Y3MgAgAu2Cd2 (space group Amm2) by r2SCAN meta-GGA → closest Mg–Ag contact distance 2.72 Å, closest Ag–Cd contact distance 2.81 Å, closest Mg–Au contact distance 2.87 Å, closest Y–Au contact distance 3.04 Å
SmNd<sub>3</sub>Rb<sub>4</sub>Se<sub>8</sub> (space group R-3m, #166) by r2SCAN+rVV10 shifted to the HSE06 gap (remark: 4f levels left out) → calculated blueshift of the absorption onset from the bandgap 0.56 eV, E$_{onset}$ (direct absorption, α = 10/μm) 3.31 eV, direct absorption coefficient at 589 nm 0.00 per μm, ideal solar cell efficiency for a 0.5 μm thick absorber with direct absorption only 2.4 %